Computed values

GGA-PBEsol predicts that Al₄Fe₇Sn (space group P3̄m1, #164) has a cell volume (12 atoms) of 149.0 Å³.
HSE06 hybrid DFT predicts that Lu₂O₇Zr₂ (space group C2/m, #12) has a cell volume (Z = 2) of 348.8 Å³.
r²SCAN+rVV10 predicts that S₅Y₄ (space group I4/m, #87) has a cell volume V (Z = 2) of 413.5 Å³ and a volume per atom of 22.97 Å³.
r2SCAN meta-GGA predicts that Nb10Mo (space group C2/m) has a cell volume V (22 atoms) of 390.6 Å³ and a volume per atom of 17.75 Å³.
MACE-MPA-0 (machine-learned potential) predicts that Ba₃N₃Ta (space group Cmcm, #63) has a cell volume of 658.7 Å³ and a number of atoms in the cell of 28.
GGA-PBEsol gives PbYb (space group P4/mmm, #123) a volume of the conventional unit cell (2 atoms) of 54.81 Å³.
RPBE predicts that N₄Nb₃Ta (space group C2, #5) has a volume of the conventional unit cell of 177.4 Å³ and a number of formula units Z of 2.
r2SCAN meta-GGA gives BiCuGdO₄ (space group Cmcm, #63) a unit-cell volume of 370.2 Å³ and a number of atoms in the cell of 28.
rSCAN predicts that AgNiTi₂ (space group P4/mmm, #123) has a unit cell volume of 59.68 Å³ and a number of formula units Z of 1.
r2SCAN meta-GGA gives CTiZr (space group C2/m, #12) a conventional cell volume (12 atoms) of 183.0 Å³.
PET-OMAD-S (machine-learned potential) gives YZn (space group R-3m) a unit cell volume (hexagonal axes) of 144.3 Å³ and a number of formula units Z of 3.
r2SCAN meta-GGA gives TiSi (space group Cmmm) a cell volume of 57.52 Å³ and a number of atoms in the cell of 4.
r²SCAN+D4 gives CdGe₂I₆ (space group Pm, #6) a cell volume of 343.0 Å³, a number of atoms in the cell of 9 and a volume per atom of 38.11 Å³.
BEEF-vdW gives SiGeS2Se2 (space group P21) a unit-cell volume (12 atoms) of 351.8 Å³.
r2SCAN meta-GGA predicts that SnSi3 (space group R3m) has a unit cell volume (hexagonal axes) of 282.3 Å³, a number of formula units Z of 3 and a volume per atom of 23.53 Å³.
CHGNet 0.3.0 (machine-learned potential) predicts that body-centered cubic gold has a volume of the unit cell of 36.37 Å³ and a number of atoms in the cell of 2.
CHGNet 0.3.0 (machine-learned potential) gives Ca2Rh (space group Fm-3m) a cell volume V (12 atoms) of 340.5 Å³ and a volume per atom of 28.37 Å³.
r²SCAN+rVV10 gives Co₂MgSc₃ (space group P4/mmm, #123) a unit-cell volume of 109.2 Å³ and a number of formula units Z of 1.
r2SCAN meta-GGA gives GaPPt₅ (space group P4/mmm, #123) a unit cell volume of 105.5 Å³ and a number of formula units Z of 1.
r2SCAN meta-GGA gives CV₂W (space group Cmcm, #63) a volume of the unit cell of 180.9 Å³ and a number of atoms in the cell of 16.
r2SCAN meta-GGA predicts that AlGa₆La₂ (space group P3̄m1, #164) has a cell volume V (Z = 1) of 184.7 Å³.
GGA-PBEsol gives ordered AgGa₀.₅Al₀.₅O₂ (space group P6̄m2, #187) a unit cell volume (16 atoms) of 182.9 Å³.
r²SCAN+rVV10 predicts that epsilon-gallium telluride has a cell volume of 242.8 Å³, a number of atoms in the cell of 8 and a volume per atom of 30.35 Å³.
optB86b-vdW predicts that Ba₃O₇Sc₂ (space group I4/mmm, #139) has a volume of the unit cell (Z = 2) of 374.8 Å³ and a volume per atom of 15.62 Å³.
r2SCAN meta-GGA gives O₈Si₃Sn (space group Pmmm, #47) a conventional cell volume of 106.7 Å³ and a number of formula units Z of 1.
MS2 predicts that tetragonal silver indium sulfide has a unit cell volume (Z = 4) of 393.4 Å³.
r2SCAN meta-GGA gives As₃Ba₂Li₅ (space group Cmc2₁, #36) a volume of the unit cell of 950.8 Å³, a number of formula units Z of 4 and a volume per atom of 23.77 Å³.
r2SCAN meta-GGA gives Ba₃CaO₆Sr₂ (space group Pmm2, #25) a unit cell volume of 227.4 Å³ and a number of atoms in the cell of 12.
DFT-LDA predicts that ZrS2 (space group P42/nmc) has a cell volume V (6 atoms) of 117.4 Å³ and a volume per atom of 19.57 Å³.
r²SCAN+rVV10 predicts that Sb₂SiTa₅ (space group I4/mcm, #140) has a unit cell volume of 563.2 Å³, a number of atoms in the cell of 32 and a volume per atom of 17.60 Å³.
HSE06 hybrid DFT predicts that AlRu₃SbY (space group P6̄m2, #187) (remark: doubtful) has a volume of the unit cell (6 atoms) of 107.7 Å³.
r2SCAN meta-GGA gives cadmium orthogermanate (space group Pbam, #55) a cell volume V of 162.4 Å³ and a number of atoms in the cell of 14.